Computed values

trigonal TiSe$_2$(0001)/hexagonal PtSn(10-10) interface
functional: r2SCAN+rVV10
work of separation: 0.663 J/m²
shortest distance across: 2.69 Å
contact potential: 1.05 eV

Cs4Mg3H10 (Cmce), holes
functional: HSE06 + spin-orbit coupling
highest power factor over relaxation time (300 K): 14 ×10¹⁰ W/(m K² s)
highest power factor over relaxation time (600 K): 22 ×10¹⁰ W/(m K² s)
highest power factor over relaxation time (900 K): 26 ×10¹⁰ W/(m K² s)

TiF$_4$ (P2$_1$2$_1$2$_1$)
functional: r2SCAN+U+rVV10
volume: 12.1 Å³ per atom

Ta$_2$AuS$_4$ (Imm2)
functional: r2SCAN
electrons per atom (filled shells, Au 5d): 9.6
band centre from the Fermi level (filled shells, Au 5d): -3.48 eV
electrons per atom (filled shells, Ta 5d): 3.9
electrons per atom (filled shells, S 3p): 4.5
band centre from the Fermi level (filled shells, S 3p): -3.92 eV

β-Ga2O3 (C2/m), N on O's site next to interstitial H
functional: PBE0
transition level above valence band (+3/+2): 1.28 eV
transition level above valence band (+2/0): 1.55 eV

Zr$_3$AgBa$_4$O$_{12}$ (Im-3m)
functional: r2SCAN
field gradient's asymmetry (Zr): 0.00
quadrupole coupling size (Zr): 37.7 MHz
highest NQR line (Zr): 11.3 MHz

NaHF$_2$ (Pnnm), 300 K
functional: r2SCAN
cubic forces at classical thermal displacements percent of harmonic: 26
tunnelling percent of conductivity: 6

Y$_2$I$_3$ (C2/m)
functional: r2SCAN+rVV10 shifted to the HSE06 gap
refractive index at long wavelengths: 2.63
electronic permittivity: 6.93
refractive index at 589 nm: 3.20
birefringence at long wavelengths: 0.066
birefringence at 589 nm: 2.297
onset of direct absorption at 1 per μm: 1.22 eV

Ir$_4$MnCa$_2$Ge$_3$ (P-4m2)
functional: r2SCAN
bulk modulus: 145 GPa

Gd$_3$CI$_3$ (P2$_1$/m)
functional: r2SCAN+rVV10
electron mass (along b): 0.17 m_e
electron mass (at 3° from the normal to the bc plane): 2.7 m_e
electron mass (at 3° from c): 4.2 m_e

M′-TaSmO$_4$
functional: GW (G0W0 from r2SCAN)
remark: 4f levels left out
calculated least direct gap: 6.64 eV
quasiparticle weight at valence top: 0.77
quasiparticle weight at conduction bottom: 0.82
calculated band gap with spin-orbit coupling: 6.17 eV
calculated least direct gap with spin-orbit coupling: 6.59 eV
observed: TaSmO4 (C2/c): optical gap = 3.68 eV (diffuse reflectance)

SnMgBa$_2$S$_5$ (Cmc2$_1$)
functional: r2SCAN+rVV10
calculated least direct gap: 0.66 eV
calculated band gap with spin-orbit coupling: 0.64 eV

Ti2TaZn2 (I4/mmm)
functional: r2SCAN
field gradient's asymmetry (Zn): 0.01
quadrupole coupling size (Zn): 4.17 MHz
highest NQR line (Zn): 1.25 MHz

Tc$_2$Sm$_2$O$_7$ (Fd-3m)
functional: r2SCAN
energy of formation: -2.71 eV per atom

FeCoBr$_6$ (C2/m)
functional: HSE06
sizes of the largest moments within atomic spheres (Fe): 4.05 μB
sizes of the largest moments within atomic spheres (Co): 2.31 μB
sizes of the largest moments within atomic spheres (Br): 0.12 μB

Ga$_2$Ti$_6$As (P-62m)
functional: r2SCAN
density of states within about 0.4 eV of the Fermi level: 0.793 states/eV per atom

Cu$_2$SiTe$_3$ (Fdd2)
functional: r2SCAN+rVV10
electron mass (along a): 0.26 m_e
electron mass (along c): 0.36 m_e
electron mass (along b): 0.67 m_e

AlFe$_8$Nb$_2$Ta (P3m1), neutral missing Nb atom (next to 1 Al, 12 Fe and 3 Ta), relative to the pure elements, supercell of 36 atoms
functional: PET-OMat-S (machine-learned potential)
defect formation energy: 2.94 eV

MnFe$_3$Ta$_2$ (R-3m)
functional: MACE-MPA-0 (machine-learned potential)
bulk modulus: 205 GPa

YbLa$_4$Si$_3$O$_{13}$ (P6$_3$)
functional: HSE06
calculated least direct gap: 2.36 eV

Ba6PdPtAu2 (R3)
functional: r2SCAN
states at Fermi level with spin-orbit coupling: 0.46 per eV per atom

C$_8$H$_{32}$B$_6$CrO$_2$ (P2$_1$/c)
functional: r2SCAN+rVV10
remark: not the ground state; doubtful: the run may have ended in a false, metastable or unconverged electronic or spin state
density: 1.193 g/cm³
shortest distance from Cr to its first shell of neighbours: 1.748 Å

Ca2La2Ru (P4/mmm)
functional: r2SCAN
absorption of a small sphere in water (400 to 700 nm): 28 μm²/μm³
absorption of a small sphere in water (700 to 1350 nm): 6.3 μm²/μm³

ZnHfGe (I4/mmm)
functional: r2SCAN
calculated band gap with spin-orbit coupling: 0.00 eV